Computed values

Au2Cu2O3 in I41/amd by PBEsol+U (remark: doubtful) → magnetic moment 0.3 μB/atom
CaY2Cu6 in No. 191 by AM05 → density of electronic states g(E) within roughly 0.2 eV on either side of the Fermi level 0.540 states/eV per atom
LiPdPt6 in Fm-3m by r²SCAN → first-neighbor distance r(Li–Pt) 2.75 angstrom, first-neighbor distance r(Pd–Pt) 2.75 angstrom, nearest-neighbour Pt–Pt distance 2.75 angstrom
LaNi2Si2 in No. 129 by r²SCAN → C11 231 GPa, C12 58.7 GPa, C13 101 GPa, C33 178 GPa, C44 87.3 GPa, C66 38.7 GPa